Calculated properties

Formula, Space group, Theory, Result
rhombohedral Ti3Co4Cu, "R-3m, No. 166", AM05, "unit cell volume (hexagonal axes, 24 atoms) 286.2 Å³"
cubic Ti4Co7Si6, "Im-3m, No. 229", r2SCAN meta-GGA, cell volume (Z = 2) 410.4 Å³
trigonal Nb4W3Mo2, "P-3m1, No. 164", SevenNet-l3i5 (machine-learned potential), cell volume V 152.4 Å³; number of formula units Z 1; volume per atom 16.93 Å³
hexagonal Co3Al9Si, "P63/mmc, No. 194", DFT (PBE), unit-cell volume 359.1 Å³; number of formula units Z 2
cubic perovskite lead(II) titanate, -, TPSS, volume of the unit cell 61.15 Å³; number of atoms in the cell 5
trigonal ScGe2SbSe5, "P3m1, No. 156", rev-vdW-DF2, cell volume V 217.1 Å³; number of formula units Z 1; volume per atom 24.12 Å³
gamma-lithium metaborate, -, r2SCAN meta-GGA, unit cell volume 114.1 Å³; number of atoms in the cell 16; volume per atom 7.130 Å³
LaMgAlS4, I222, r2SCAN meta-GGA, volume of the conventional unit cell (Z = 2) 320.3 Å³; volume per atom 22.88 Å³
tetragonal Sc3Ir2Ga, "P4/mmm, No. 123", r2SCAN meta-GGA, conventional cell volume (6 atoms) 103.4 Å³; volume per atom 17.23 Å³
MnHPO3, R-3, PBE+U, "volume of the conventional unit cell (hexagonal axes, Z = 6) 480.2 Å³"
rhombohedral Y2Rh3Ge, "R-3m, No. 166", r2SCAN meta-GGA, volume of the unit cell (hexagonal axes) 317.7 Å³; number of formula units Z 3; volume per atom 17.65 Å³
monoclinic Pd3CuIn, "C2/c, No. 15", HSE06 hybrid DFT, volume of the conventional unit cell (20 atoms) 307.6 Å³; volume per atom 15.38 Å³
monoclinic NbWHf2O8, "Cm, No. 8", r2SCAN+D3(BJ)-ATM, unit cell volume (24 atoms) 310.0 Å³; volume per atom 12.91 Å³
orthorhombic BaSrHf2Te6, "Pmn21, No. 31", r2SCAN+rVV10, unit cell volume 661.2 Å³; number of formula units Z 2; volume per atom 33.06 Å³
orthorhombic RbMg3ZnPAs2, "Pmm2, No. 25", optB88-vdW, unit cell volume (8 atoms) 196.8 Å³; volume per atom 24.60 Å³
cubic Pt2SiGe3, "Pn-3m, No. 224", DFT (PBEsol), unit-cell volume 210.0 Å³; number of formula units Z 2
monoclinic W3Mo, "P2/m, No. 10", DFT-LDA, cell volume V 61.59 Å³; number of atoms in the cell 4
orthorhombic RuNi3Si8, "Cmmm, No. 65", MACE-MPA-0 (machine-learned potential), cell volume V (24 atoms) 333.4 Å³; volume per atom 13.89 Å³
tetragonal KAg2SbS4, "I-42m, No. 121", PBE+D3, unit cell volume (16 atoms) 392.3 Å³
Ca3TiO5, P-1, r2SCAN meta-GGA, unit cell volume (Z = 2) 234.4 Å³
tetragonal Pt5GaSi, "P4/mmm, No. 123", r2SCAN meta-GGA, volume of the conventional unit cell 106.3 Å³; number of atoms in the cell 7
α-diarsenic tritelluride, "C2/m, No. 12", DFT-LDA, conventional cell volume (20 atoms) 550.8 Å³
tetragonal platinum, "I4/mmm, No. 139", HSE06 hybrid DFT, unit cell volume 30.58 Å³; number of atoms in the cell 2
CuZn2Te2I, P3m1, HSEsol, unit cell volume 166.3 Å³; number of formula units Z 1
trigonal V3Ti2Se7Te3, "P3m1, No. 156", r2SCAN+rVV10, unit cell volume (15 atoms) 342.7 Å³; volume per atom 22.84 Å³
tetragonal Be8CoIrAl2, "P-4m2, No. 115", PET-MAD-S 1.6 (machine-learned potential), unit cell volume 217.4 Å³; number of formula units Z 2
orthorhombic Cu3PSb, "Pmm2, No. 25", DFT (PBEsol), conventional cell volume (Z = 1) 82.52 Å³
rhombohedral K3Pd3P2, "R-3m, No. 166", r2SCAN meta-GGA, "unit cell volume (hexagonal axes, Z = 3) 569.8 Å³"
orthorhombic disodium dithionate, "Fdd2, No. 43", r2SCAN meta-GGA, unit cell volume (Z = 8) 1369 Å³; volume per atom 17.11 Å³
trigonal rubidium hexachlorostannate(IV), "P-3m1, No. 164", SOGGA, unit-cell volume (9 atoms) 258.6 Å³
InBP2, P-4m2, DFT (PBEsol), conventional cell volume (Z = 1) 70.08 Å³
hexagonal NaCaAs, "P-62m, No. 189", r2SCAN meta-GGA, unit cell volume (9 atoms) 218.1 Å³